compound & symmetry & case & method & remark & result \\
\hline
RbPrSe4 & P4/nbm & - & r2SCAN+rVV10 & - & formation enthalpy -1.38 eV per atom \\
Co$_2$Ru$_3$ & I4/mmm & - & GGA-PBEsol & - & magnetic moment 0.47 Bohr magnetons per atom \\
Pa2NiC2 & I4/mmm & - & r2SCAN meta-GGA & - & formation enthalpy -0.55 eV per atom \\
SrSb$_2$Te$_4$ & R-3m & - & r2SCAN meta-GGA & - & magnetic moment 0.00 Bohr magnetons per atom \\
Mg2Rh5Si2Sb & P4/mbm & - & r2SCAN meta-GGA & - & calculated band gap with SOC 0.00 eV \\
Ga$_2$TeSe$_2$ & I4$_1$md & - & r2SCAN+SOC & - & equilibrium electron-hole pair density of the undoped crystal at 900 K 1e+15 cm^-3 \\
Hg2Cr2TaSe6 & C2/m & - & HSE06 hybrid DFT & - & calculated E$_{gap}$ 0.00 eV \\
Pu$_3$U$_2$O$_{10}$ & C2/m & - & r2SCAN+U & - & uranium site moment 1.57 Bohr magnetons \\
BiCoTlCl$_6$(11-20) slab & P312 & 6.7 Å thick & HISS & - & surface ionisation energy 8.38 eV \\
GaPtPdNi & Pmmm & - & r2SCAN meta-GGA & - & volume 13.6 A^3/atom \\
Rb2Se2 & P-62m & - & r2SCAN+rVV10 shifted to the HSE06 gap & - & calculated E$_{onset}$ − E$_g$ 2.04 eV; direct-transition absorption onset at α = 10 × 10⁴ cm⁻¹ 4.58 eV; 589 nm absorption coefficient due to k-conserving transitions 0.00 per μm; theoretical maximum power conversion efficiency of a 0.5 μm thick solar cell from direct absorption 6.6 % \\
TiGeO$_4$ & P2$_1$/c & mobile electrons & HSE06+SOC & - & max. power factor/τ (Seebeck magnitude ≥ 100 μV/K, T = 300 K) 5.3 ×10¹⁰ W/(m K² s) \\
Al$_2$SrS$_4$ & Fddd & F replacing S (FS), 32h site at (0.01, 0.35, 0.5) & r2SCAN with HSE06 band edges & - & ZPL for capture of a valence-band hole (initial charge state -1) 3.24 eV; relaxation energy E$_{rel}$ (hole capture, initial charge -1) 1.52 eV; mean phonon energy ħω for hole capture at q = -1 34 meV; HR factor S, lower limit (h⁺ capture, charge state -1) 44.3; classical activation barrier to radiationless hole capture at a centre of charge -1 0.48 eV; photoluminescence peak energy for radiative recombination of a valence-band hole with the defect in charge state -1 1.71 eV \\
MoSrO$_3$(121) slab & Imma & - & r2SCAN meta-GGA & - & vacuum work function 3.49 eV \\
C$_6$H$_{15}$NO$_8$ & P2$_1$ & mobile electrons & HSE06+SOC & The electrons are so heavy that they may hop rather than move in bands, which the calculation assumes & (S²σ/τ)_max at T = 300 K 5.8 ×10¹⁰ W/(m K² s); (S²σ/τ)_max at T = 600 K 5.7 ×10¹⁰ W/(m K² s); (S²σ/τ)_max at T = 900 K 4.6 ×10¹⁰ W/(m K² s) \\
HgAsS$_2$ & C2 & - & r2SCAN+rVV10 & - & conduction-band effective mass 0.59 m_0 \\
AlLi$_4$AsO$_6$ & C2 & - & r2SCAN meta-GGA & - & energy separation between the two highest valence bands 0.17 eV \\
MnP-type IrSi & Pnma & - & r2SCAN meta-GGA & - & mean net atomic charge of Ir from Bader analysis -1.30 e; mean net atomic charge of Si from Bader analysis 1.30 e \\
BiAlSe & P21/m & at 600 K & r2SCAN+rVV10 & - & frequency at which the normalised accumulated lattice thermal conductivity reaches 50% 31 cm^-1; frequency at which the normalised accumulated lattice thermal conductivity reaches 90% 145 cm^-1 \\
Ti$_2$Se$_3$ & P2$_1$/m & - & r2SCAN meta-GGA & - & G-modulus 38.4 GPa; modulus of elasticity 93.6 GPa; negative ratio of transverse to axial strain 0.22; crystal density 5.30 g/cc; bulk modulus of elasticity 54.8 GPa; elastic anisotropy (universal index) 0.32 \\
ordered PdSn$_{0.25}$Si$_{0.75}$ & Pm & - & r2SCAN meta-GGA & - & principal component of the electric field gradient at the tin site -9.10 ×10²¹ V/m²; electric field gradient asymmetry η at the tin nucleus 0.12 \\
GaAl7N8 & Cm & electrons & r2SCAN+SOC & - & 600 K Seebeck coefficient when doped to 1e+18 carriers per cubic centimeter -430 μV K⁻¹; 600 K Seebeck coefficient when doped to 1e+19 carriers per cubic centimeter -238 μV K⁻¹; 600 K Seebeck coefficient when doped to 1e+20 carriers per cubic centimeter -84 μV K⁻¹ \\
MgSb$_2$F$_{12}$ & C2 & evaluated at temperature T = 300 K & r2SCAN+rVV10 & - & phononic part of the thermal conductivity for heat flow along the crystallographic a axis 2.3 W/(m K) \\
Ga2GeS4 & Cccm & - & r2SCAN meta-GGA & - & m$_e$*[010] 0.35 m_0; electron effective mass m$_e$* along the a direction 0.91 m_0; electron effective mass along c 1.2 m_0 \\